Calculated properties

Q: What does r2SCAN+rVV10 give for Ir(111) on LiF(110) (rock salt structure) (remark: this method failed a lab check: a work of adhesion's change between two substrates)?
A: The separation work is 0.60 J m-2, the effective work of adhesion min(W_sep, 2γ_metal) is 0.60 J m-2 and the contact angle is 142 degrees.

Q: What does r2SCAN+rVV10 give for Fm3̄m CaF₂(111)/R3̄m Sb₂Te₃(0001)?
A: The ideal work of separation (W_sep) is 0.207 J m-2, the smallest cross-interface atomic separation is 3.25 angstrom and the potential step due to the interface dipole is -0.165 eV.

Task: estimate the r2SCAN+rVV10 result for P4/mmm BaNb7O9(001) on Pm-3m MgAu(110).
Answer: ideal work of separation (W_sep) 1.13 J m-2, smallest cross-interface atomic separation 2.11 angstrom and contact potential difference Φ(BaNb₇O₉) − Φ(MgAu) -1.07 eV

Task: estimate the r2SCAN+rVV10 result for Bi(0001) in contact with YOF(0001) (remark: this method failed a lab check: a work of adhesion's change between two substrates).
Answer: separation work 0.24 J m-2 and effective work of adhesion min(W_sep, 2γ_metal) 0.24 J m-2

Task: estimate the r2SCAN+rVV10 result for Fm3̄m Co₂MnSi(111)/Fddd RuAl₂(001) (remark: this method failed a lab check: work of separation).
Answer: ideal work of separation (W_sep) 3.13 J m-2

Q: What does r2SCAN+rVV10 give for I4₁/amd TiO₂(112)/I4/mmm BaO₂(001)?
A: The ideal work of separation (W_sep) is 0.61 J m-2, the smallest cross-interface atomic separation is 2.75 angstrom and the potential step due to the interface dipole is 0.76 eV.

Task: estimate the r2SCAN+rVV10 result for Ag(001) in contact with Al-terminated Ta₂AlC(0001).
Answer: separation work 2.59 J m-2, effective work of adhesion min(W_sep, 2γ_metal) 2.59 J m-2, contact angle 0 degrees and interfacial separation 2.06 angstrom

Task: estimate the r2SCAN+rVV10 result for Pnma Ca₂Sn(100)/Fm3̄m Na₂S(111).
Answer: ideal work of separation (W_sep) 0.655 J m-2, smallest cross-interface atomic separation 2.71 angstrom and potential step due to the interface dipole 1.59 eV

Q: What does r2SCAN+rVV10 give for Pnma NiSi(011) on R-3m As(0001)?
A: The ideal work of separation (W_sep) is 1.05 J m-2, the smallest cross-interface atomic separation is 2.28 angstrom and the contact potential difference Φ(NiSi) − Φ(As) is 0.342 eV.

Q: What does r2SCAN+rVV10 give for Os(0001) in contact with rutile-type SiO₂(110) (remark: this method failed a lab check: a work of adhesion's change between two substrates)?
A: The separation work is 1.42 J m-2, the effective work of adhesion min(W_sep, 2γ_metal) is 1.42 J m-2 and the contact angle is 128 degrees.

Task: estimate the r2SCAN+rVV10 result for Li(110) in contact with BaO-terminated BaZrO₃(001) (remark: this method failed a lab check: a work of adhesion's change between two substrates).
Answer: separation work 0.770 J m-2, effective work of adhesion min(W_sep, 2γ_metal) 0.775 J m-2 and contact angle 65.6 degrees

Q: What does r2SCAN+rVV10 give for P4₂/mnm Ti₂N(110)/I4₁md NbP(101)?
A: The ideal work of separation (W_sep) is 4.72 J m-2, the smallest cross-interface atomic separation is 2.37 angstrom and the contact potential difference Φ(Ti₂N) − Φ(NbP) is -1.68 eV.

Q: What does r2SCAN+rVV10 give for P6̄m2 TaN(101̄0)/Fd3̄m TiW(100) [bcc (100)]?
A: The ideal work of separation (W_sep) is 3.34 J m-2, the smallest cross-interface atomic separation is 1.93 angstrom and the contact potential difference Φ(TaN) − Φ(TiW) is 1.74 eV.

Task: estimate the r2SCAN+rVV10 result for Pm3̄m ScPt(110)/I4/mmm Ba₂SnO₄(001) (remark: this method failed a lab check: work of separation).
Answer: ideal work of separation (W_sep) 1.02 J m-2

Q: What does r2SCAN+rVV10 give for Fm3̄m YB₁₂(110)/F4̄3m GaP(110) (remark: this method failed a lab check: work of separation)?
A: The ideal work of separation (W_sep) is 2.13 J m-2.

Task: estimate the r2SCAN+rVV10 result for Im3̄m Li(110)/Cmce Ga(100).
Answer: ideal work of separation (W_sep) 1.73 J m-2, smallest cross-interface atomic separation 2.55 angstrom and contact potential difference Φ(Li) − Φ(Ga) -1.17 eV